Computed values

formula; symmetry; system; method; net magnetization [Bohr magnetons per atom]
HgInUCl6; P-31c; -; r²SCAN+rVV10; 0.00
Ca5V3O13; P63/m; -; DFT (r2SCAN); 0.00
Be2SnSiAs4; I-4; -; r²SCAN+rVV10; 0.00
LuCo2As2; I4/mmm; -; DFT (r2SCAN); 0.34
NaPuWO4(SeO4); I-4; -; DFT (r2SCAN); 0.42
Co4CuAg; P4/mmm; 1 + 1 superlattice; DFT (r2SCAN); 1.18
K2CuC2O6; Fdd2; at 6 GPa; HLE16; 0.09
YAu2(SO4)4; C2/m; -; DFT (r2SCAN); 0.04
Mn2FeF6; P42/mnm; -; r²SCAN+U; 0.00
PtWCl6; C2/m; -; HSE06+D3; 0.00
BaYMnSe4; P-1; -; r²SCAN+rVV10; 0.00
ZnCo2CrO6; R3; on the lattice of ZnMn2CrO6; TM; 0.20
Mn4Ru8SbAs3; Pm-3m; -; DFT (r2SCAN); 1.00
Mn3CoSn8; P422; -; LDA+SOC; 0.16
Cs2LiPuCl6; Fm-3m; -; r²SCAN+U; 0.50
LaLu(BO3)2; P-1; -; DFT (r2SCAN); 0.00